Calculated properties

Ti4Hf2N3S3 in #15
functional: r2SCAN meta-GGA
orbital-resolved DOS at EF for Hf 5d (eV⁻¹ per Hf atom): 0.37
orbital-resolved DOS at EF for Ti 3d (eV⁻¹ per Ti atom): 0.92
orbital-resolved DOS at EF for N 2p (eV⁻¹ per N atom): 0.060
orbital-resolved DOS at EF for S 3p (eV⁻¹ per S atom): 0.088

KCuZrSe3 in Cmcm, Zr vacancy, in the growth that favours it most
functional: r²SCAN with HSE06 band edges
formation energy in the 0 charge state with the Fermi level at the valence band maximum: 1.60 eV
formation energy in the -3 charge state with the Fermi level at the valence band maximum: 2.58 eV
formation energy in the -4 charge state with the Fermi level at the valence band maximum: 2.67 eV

phase III potassium nitrate, holes
functional: HSE06 with spin–orbit coupling
S at carrier concentration 1e+18 cm⁻³ and T = 600 K: 777 μV/K
S at carrier concentration 1e+19 cm⁻³ and T = 600 K: 579 μV/K
S at carrier concentration 1e+20 cm⁻³ and T = 600 K: 381 μV/K
S at carrier concentration 1e+21 cm⁻³ and T = 600 K: 192 μV/K

Sn3PO4F3 in #146
functional: r2SCAN meta-GGA
ωLO,max: 1086 1/cm

amorphous Si76P24 oxide
functional: r²SCAN+rVV10
remark: a learned potential made the glass
density: 2.350 g/cc
Young's modulus: 65.097 GPa
cation coordination number (mean): 4.036
mean bond length: 1.603 Å
energy of formation: -2.784 eV/atom

Pt5Cu2In in Pbam
functional: r2SCAN meta-GGA
In 5p orbital occupancy per atom: 2.3
band center ε_5p − EF of occupied In states: -4.50 eV

HfMnB4 in Cmmm
functional: r²SCAN+DMFT at 600 K with a fixed double counting, paramagnetic, with an assumed rate for phonons
remark: with mostly assumed scattering
electrical resistivity at 600 K from dynamical mean-field theory: 53 μΩ·cm
DMFT thermopower in the paramagnetic state at 600 K: -23 μV/K

Y4TiRh5 in P4/mmm
functional: r2SCAN meta-GGA
CIE 1976 lightness: 71
colour parameter a*: 4
CIE b*: 3
CIELAB chroma C*: 5

pyrochlore Ir2Pb2O7
functional: r²SCAN shifted to the HSE06 gap with spin–orbit coupling
α at 589 nm (direct transitions only): 70 per μm
limiting efficiency of a 0.5-micrometre-thick solar cell based on the direct absorption spectrum: 15.6 %

amorphous SiO2/largely crystalline HfO2 with a mixed oxide layer of 75% Na and 25% Mo
functional: r2SCAN meta-GGA
remark: a learned potential made the glass
Vt shift: -1.388 V
added stack thickness Δt: 2.274 Å
energy per cation with respect to the bulk crystalline oxide: -1.165 eV

Ta2VO6 in P42/mnm, (110) surface
functional: r2SCAN meta-GGA
electron work function: 4.24 eV

TlLuSSe in #187
functional: optB88-vdW
remark: doubtful: the cell isn't fully relaxed
ΔHf: -1.56 eV/atom

Mn4RbS8 in #166
functional: r2SCAN meta-GGA
electronic DOS at the Fermi energy: 0.27 per eV per atom

WSr4N4Cl2 in #11
functional: r2SCAN meta-GGA
nearest-neighbour W–N distance: 1.86 Å
nearest-neighbour Sr–N distance: 2.49 Å
nearest-neighbour Sr–Cl distance: 2.96 Å

hexagonal TaS2(0001)/cubic Laves phase PrPt2(111) interface
functional: r²SCAN+rVV10
work of separation: 2.58 J/m^2
shortest interatomic distance across the interface: 2.53 Å
V_CPD: 2.02 eV

Ruddlesden-Popper strontium orthostannate in #139, V_O, Wyckoff site 4e at 0, 0, 0.16, growth conditions giving the lowest defect formation energy
functional: r²SCAN with HSE06 band edges
remark: further charges may be stable
formation energy in the +2 charge state with the Fermi level at the valence band maximum: -4.11 eV
formation energy in the +1 charge state with the Fermi level at the valence band maximum: -1.22 eV
formation energy in the 0 charge state with the Fermi level at the valence band maximum: 1.54 eV

HgKSb in #194, electron carriers
functional: HSE06 with spin–orbit coupling
S at carrier concentration 1e+18 cm⁻³ and T = 900 K: -136 μV/K
S at carrier concentration 1e+19 cm⁻³ and T = 900 K: -179 μV/K
S at carrier concentration 1e+20 cm⁻³ and T = 900 K: -105 μV/K

SnYLa2N in #123
functional: r²SCAN+rVV10
interband imaginary permittivity ε″ at 3 eV: 12
interband imaginary permittivity ε″ at 5 eV: 7.3

Sr2Fe2OS2Cl2 in I4/mmm, -1% uniaxial strain along [001]
functional: r2SCAN meta-GGA
mean ε_trans: 0.169 %

amorphous C–H (81 at.% C and 19 at.% H, mass density 2.298 g cm⁻³)
functional: r²SCAN+rVV10
remark: a learned potential made the glass
Cahill–Pohl κ_min at 300 K: 1.9 W/mK
high-temperature amorphous limit of thermal conductivity (Cahill–Pohl): 4.0 W/mK
longitudinal sound velocity vl: 12.4 km/s
shear wave velocity: 7.24 km/s

Ru16Ca7SiO48 in #8
functional: r2SCAN meta-GGA
calculated electronic band gap: 0.31 eV

C20H26CdN4O12S2 in #2
functional: r²SCAN+rVV10
volume: 9.1 A^3/atom

Al2Ga2La in #139
functional: r2SCAN meta-GGA
density: 5.44 g/cc
decomposition energy (negative if stable): -17 meV/atom
cohesive energy (E_coh): 3.91 eV/atom
density of states at the Fermi level: 0.45 per eV per atom

Al2PdIr2MnTi2 in #115
functional: MACE-MPA-0 (machine-learned potential)
remark: without LO-TO splitting
highest phonon wavenumber at q = 0 (without LO–TO splitting): 306 1/cm

Cd2PbO4 in #55
functional: r2SCAN meta-GGA
volume: 13.4 A^3/atom

TiHf2S6 in #12, Al_Hf, at the allowed chemical potentials that minimize its formation energy
functional: r²SCAN+rVV10 with HSE06 band edges
formation energy in the +1 charge state with the Fermi level at the valence band maximum: 1.17 eV
formation energy in the -1 charge state with the Fermi level at the valence band maximum: 1.39 eV

NbCoO4 in #12
functional: r²SCAN+U
mean linear expansion coefficient α at 200 K: 1.9 10⁻⁶/K
mean linear expansion coefficient α at 300 K: 3.1 10⁻⁶/K
mean linear expansion coefficient α at 400 K: 3.8 10⁻⁶/K
mean linear expansion coefficient α at 500 K: 4.2 10⁻⁶/K
mean linear expansion coefficient α at 700 K: 4.6 10⁻⁶/K
mean linear expansion coefficient α at 1000 K: 4.9 10⁻⁶/K

ordered In1.5Ga0.5F3 in #225
functional: r2SCAN meta-GGA
energy above the ground-state hull: 102 meV/atom
cohesive energy (E_coh): 3.72 eV/atom
density: 4.98 g/cc

TiTaCN in #44
functional: r2SCAN meta-GGA
electron-phonon mass enhancement parameter λ: 0.982
average distance an electron travels between collisions at 300 K: 2.003 nm

GaHgMn2 in #123
functional: MS-B86bl
density of states within about 0.2 eV of the Fermi energy: 0.620 states/eV per atom
average vF: 3.929 10⁵ m/s
spin polarisation near the Fermi level: -36.99 %
max. atomic spin moment ms: 3.170 Bohr magnetons

V2Zn3TeO10 in #14
functional: r2SCAN meta-GGA
average LO phonon energy: 51 meV

ZnIrSr in #187
functional: PET-OMat-S (machine-learned potential)
minimum optical phonon frequency ω_min at the Γ point (imaginary modes negative): 95.61 1/cm